Calculated properties

Task: estimate the r2SCAN result for monoclinic La-Pt-Au compound LaPtAu2 [C2/c, #15] (at 3 GPa).
Answer: N(E) within ~0.2 eV of EF 0.370 states/eV per atom

Task: estimate the rev-vdW-DF2 result for tetragonal scandium iron aluminum germanide (Sc2FeAl4Ge2) [I4/mmm, #139].
Answer: N(E) within ~0.2 eV of EF 0.457 states/eV per atom

Q: What does HSE06 give for orthorhombic Sc-Ag-Al compound Sc2AgAl [Cmcm, #63] (at the lattice parameters of Sc2AgZn)?
A: The N(E) within ~0.2 eV of EF is 0.500 states/eV per atom.

Task: estimate the HSE06 result for trigonal barium yttrium sulfide (Ba2YS3) [P-3m1, #164].
Answer: N(E) within ~0.2 eV of EF 0.276 states/eV per atom

Task: estimate the v2-sregTM result for tetragonal BaPdSiGe2 [I4mm, #107].
Answer: N(E) within ~0.2 eV of EF 0.396 states/eV per atom

Q: What does PBEsol give for tetragonal Ir-Ni-Sn compound IrNiSn4 [P4/mmm, #123] (at the lattice parameters of CoNiSn4)?
A: The N(E) within ~0.2 eV of EF is 0.286 states/eV per atom, the Drude ħω_p (rms average over x, y and z) is 5.162 eV, the free-carrier plasma energy in the ab plane is 5.342 eV, the ωp ∥ c is 4.781 eV, the directionally averaged resistivity–mean free path product is 16.43 10⁻¹⁶ Ω m² and the product of resistivity and electron mean free path in the ab plane is 15.14 10⁻¹⁶ Ω m².

Q: What does r2SCAN give for tetragonal Ag-Ga compound Ag4Ga3 [I4mm, #107] (remark: doubtful)?
A: The N(E) within ~0.2 eV of EF is 0.368 states/eV per atom.

Q: What does r2SCAN give for trigonal SnHf3CGe3 [P3m1, #156] (at the lattice parameters of SnPb3CGe3)?
A: The N(E) within ~0.2 eV of EF is 0.228 states/eV per atom.

Q: What does LDA give for orthorhombic Sc-Ir-Ga compound ScIrGa(100) surface [Pnma, #62] (9.5 Å thin film)?
A: The N(E) within ~0.2 eV of EF is 0.654 states/eV per atom.

Task: estimate the HSE06 result for SrZn2In [F-43m].
Answer: N(E) within ~0.2 eV of EF 0.336 states/eV per atom, elastic stiffness constant C11 49.23 GPa, elastic stiffness constant C12 29.91 GPa and elastic stiffness constant C44 -1.90 GPa

Q: What does PBEsol give for TiNiSi2 [Pmmm] (on the lattice of TiPtSi2)?
A: The N(E) within ~0.2 eV of EF is 0.546 states/eV per atom, the Fermi-surface average of vF is 3.994 10⁵ m/s and the largest atomic spin magnetic moment is 0.000 μB.

Task: estimate the HSE06 result for Re2GaC [R3m].
Answer: N(E) within ~0.2 eV of EF 0.606 states/eV per atom and Fermi-surface average of vF 4.104 10⁵ m/s

Q: What does HSE06 give for tetragonal Ta-Zr-W compound Ta3ZrW2 [P4/mmm, #123] (+2% uniaxial deformation along [001])?
A: The N(E) within ~0.2 eV of EF is 0.774 states/eV per atom, the strain energy is 3.919 meV/atom and the uniaxial stress σ (positive in tension) is 3.458 GPa.

Q: What does SCAN+rVV10 give for trigonal In2AlN2Sb [P3m1, #156] (remark: doubtful)?
A: The N(E) within ~0.2 eV of EF is 0.227 states/eV per atom.

Q: What does vdW-DF-cx give for trigonal Ga3BN2P2 [P3m1, #156]?
A: The N(E) within ~0.2 eV of EF is 0.061 states/eV per atom.

Task: estimate the MS-PBEl result for tetragonal CePdAl3(100) surface (4.3 Å thin film).
Answer: N(E) within ~0.2 eV of EF 1.564 states/eV per atom

Q: What does vdW-DF3-opt2 give for trigonal Pd-Au-Ag-Sn compound Pd2AuAgSn4 [P-3m1, #164] (+1.5% uniaxial deformation along [0001])?
A: The N(E) within ~0.2 eV of EF is 0.366 states/eV per atom.

Q: What does HSE06 give for orthorhombic Pt-Ag-Cu compound Pt3AgCu4 [Pmm2, #25] (-3% uniaxial deformation along [010])?
A: The N(E) within ~0.2 eV of EF is 0.325 states/eV per atom and the uniaxial stress σ (positive in tension) is -1.997 GPa.

Q: What does AM05 give for rhombohedral Ru-Co-Cu compound Ru2CoCu [R-3m, #166]?
A: The N(E) within ~0.2 eV of EF is 1.179 states/eV per atom, the Fermi-surface average of vF is 3.492 10⁵ m/s, the degree of spin polarisation around EF is 4.22 % and the largest atomic spin magnetic moment is 0.989 μB.

Experiment gives unstrained FeS (NiAs type, P63/mmc) an ordered moment of 4 μB (for Fe).
Q: What does PBEsol+SOC give for hexagonal ferrous sulfide (FeS) [P6_3/mmc, #194] (at the lattice parameters of VS)?
A: The N(E) within ~0.2 eV of EF is 1.143 states/eV per atom, the largest atomic spin magnetic moment is 2.124 μB and the maximum absolute local orbital moment is 0.045 μB.

Task: estimate the r2SCAN result for Sc6ZnTe2 [P-62m].
Answer: N(E) within ~0.2 eV of EF 1.062 states/eV per atom

Q: What does SCAN+rVV10 give for trigonal W-Mo compound W5Mo [P-3m1, #164]?
A: The N(E) within ~0.2 eV of EF is 0.452 states/eV per atom.

Q: What does TPSS give for rhombohedral Ti-Ta compound Ti2Ta3 [R-3m, #166]?
A: The N(E) within ~0.2 eV of EF is 1.717 states/eV per atom.

Q: What does MS-B86bl give for trigonal hafnium titanium telluride (HfTi2Te6) [P-31m, #162] ((0001) plane strained biaxially by -3%)?
A: The N(E) within ~0.2 eV of EF is 0.434 states/eV per atom.